{"formula": "orthorhombic Fe₂PtNi", "sg": "Pmmm", "xc": "MACE-MPA-0 (machine-learned potential)", "cell volume (Z = 1) [Å³]": 51.48}
{"formula": "monoclinic K₃GdF₆", "sg": "P2₁/c", "xc": "B3LYP", "unit cell volume [Å³]": 395.8, "number of formula units Z": 2}
{"formula": "cubic VMn₂Si", "sg": "Fm-3m", "xc": "r²SCAN", "remark": "doubtful", "cell volume [Å³]": 208.4, "number of atoms in the cell": 16}
{"formula": "cubic GeFe₂O₄", "sg": "Fd-3m", "xc": "r²SCAN", "cell volume V (56 atoms) [Å³]": 589.1, "volume per atom [Å³]": 10.52}
{"formula": "Li6YLuAs4", "sg": "C2/m", "xc": "N12", "volume of the unit cell [Å³]": 394.8, "number of atoms in the cell": 24}
{"formula": "monoclinic Ta₂Mo₂S₇Se", "sg": "Cm", "xc": "rev-vdW-DF2", "cell volume V [Å³]": 454.4, "number of formula units Z": 2}
{"formula": "cubic Ni₃Pb", "sg": "Pm-3m", "xc": "revTPSS", "unit cell volume [Å³]": 52.11, "number of atoms in the cell": 4}
{"formula": "orthorhombic LuAsO₃", "sg": "Pnma", "xc": "r2SCAN+rVV10", "unit-cell volume [Å³]": 260.2, "number of atoms in the cell": 20}
{"formula": "monoclinic AuAgBr₅", "sg": "C2/m", "xc": "r2SCAN+D3(BJ)", "cell volume [Å³]": 445.3, "number of atoms in the cell": 14, "volume per atom [Å³]": 31.81}
{"formula": "Y3Ni2RhAs3", "sg": "Cmcm", "xc": "r²SCAN", "unit cell volume [Å³]": 1345, "number of atoms in the cell": 72}
{"formula": "tetragonal InAlGa₂Sb₄", "sg": "I-4", "xc": "r²SCAN", "volume of the unit cell [Å³]": 487.6, "number of formula units Z": 2}
{"formula": "zinc blende ZnSe", "sg": "F-43m", "xc": "PBE", "volume of the conventional unit cell [Å³]": 190.6, "number of formula units Z": 4}
{"formula": "monoclinic MgCu₂SiSeTe₃", "sg": "Cm", "xc": "LDA", "unit cell volume [Å³]": 398.7, "number of atoms in the cell": 16, "volume per atom [Å³]": 24.92}
{"formula": "LaNdOs2P2O2", "sg": "P4mm", "xc": "r²SCAN", "unit cell volume (Z = 1) [Å³]": 137.4}
{"formula": "Ti3Sn2N5", "sg": "C2/m", "xc": "PET-OMat-S (machine-learned potential)", "cell volume V (20 atoms) [Å³]": 251.5, "volume per atom [Å³]": 12.58}
{"formula": "trigonal Pd₂AuCuSn₄", "sg": "P312", "xc": "r²SCAN", "conventional cell volume (Z = 3) [Å³]": 489.0}